Within DFT-r2SCAN, tetragonal Al4Ba2Si3Zn (space group #115) is found to have a colour CIELAB (L*) of 79, a colour CIELAB (a*) of 0.00, a colour CIELAB (b*) of 1 and a colour CIELAB (C*) of 1.
orthorhombic Ag2BaInSn (space group #44) was studied in DFT-r2SCAN, where its colour CIELAB (L*) equals 81, its colour CIELAB (a*) equals -7, its colour CIELAB (b*) equals 5 and its colour CIELAB (C*) equals 9.